crystal & symmetry & method & remark & result \\
\hline
In3GaSb4 & P-43m & r2SCAN & - & conventional cell volume (8 atoms) 268.8 Å³; volume per atom 33.61 Å³ \\
orthorhombic InAlBSb3 & #44 & r2SCAN & - & unit-cell volume (Z = 2) 326.1 Å³; volume per atom 27.18 Å³ \\
tetragonal Li2MnN2 & #122 & r2SCAN & - & unit-cell volume (20 atoms) 201.4 Å³ \\
trigonal Pb2SeTe & #156 & PBE & - & volume of the unit cell 164.3 Å³; number of atoms in the cell 4 \\
trigonal In5Ga3Se7S & #156 & HSE06+D3 & - & cell volume V 443.7 Å³; number of atoms in the cell 16; volume per atom 27.73 Å³ \\
Cd2SeBr2 & R-3m & r²SCAN+rVV10 & - & cell volume V (hexagonal axes) 393.3 Å³; number of atoms in the cell 15 \\
Au & Fm-3m & rSCAN & - & cell volume 70.22 Å³; number of atoms in the cell 4 \\
ZrTiNbN3 & P312 & mBEEF & - & unit cell volume (Z = 2) 131.5 Å³ \\
cubic BaTlO3 & #221 & r2SCAN & - & unit cell volume 79.17 Å³; number of formula units Z 1; volume per atom 15.83 Å³ \\
rhombohedral Sn2O3H2 & #148 & rev-vdW-DF2 & doubtful: the cells may differ in a second way, such as a distortion that only some of them made, so their differences needn't come from the stated change & conventional cell volume (hexagonal axes, Z = 12) 1118 Å³; volume per atom 13.31 Å³ \\
orthorhombic Ca3Hf2O7 & #63 & r2SCAN & - & volume of the conventional unit cell 645.6 Å³; number of formula units Z 4 \\
orthorhombic AuPSn2O6 & #25 & PBEsol & - & volume of the unit cell (Z = 1) 140.0 Å³ \\
orthorhombic SnMo3Se8 & #44 & PBE+D3(BJ) & - & unit cell volume 509.0 Å³; number of formula units Z 2; volume per atom 21.21 Å³ \\
monoclinic BiICl2 & #12 & r²SCAN+rVV10 & - & cell volume 563.5 Å³; number of formula units Z 4 \\
rhombohedral CeAgPO & #166 & r²SCAN+rVV10 & - & volume of the unit cell (hexagonal axes, 24 atoms) 420.7 Å³ \\
cassiterite (stannic oxide) & - & r²SCAN-L & - & volume of the unit cell 73.55 Å³; number of formula units Z 2 \\
double perovskite caesium silver antimony chloride & - & revPBE+D3(BJ) & - & cell volume V (Z = 4) 1257 Å³ \\
AgInAl2As2S2 & P-4m2 & r²SCAN+rVV10 & - & volume of the unit cell (Z = 1) 184.7 Å³; volume per atom 23.09 Å³ \\
monoclinic Ba2Ca3O5 & #12 & r2SCAN & - & cell volume (20 atoms) 336.6 Å³; volume per atom 16.83 Å³ \\
TiSi2-type titanium digermanide & - & PET-OMAD-S (machine-learned potential) & - & unit cell volume 371.6 Å³; number of atoms in the cell 24 \\
rhombohedral CdHg3STe3 & #160 & r²SCAN+rVV10 & - & volume of the conventional unit cell (hexagonal axes) 771.8 Å³; number of formula units Z 3 \\
monoclinic NiMn4O8 & #12 & r²SCAN+U & - & cell volume V (26 atoms) 291.5 Å³ \\
Mn4GaC2As & P-6m2 & PBEsol & - & unit cell volume 85.74 Å³; number of formula units Z 1 \\
HfSiS & P4/nmm & PET-MAD-S 1.6+D3(BJ) (machine-learned potential) & - & cell volume (Z = 2) 97.84 Å³ \\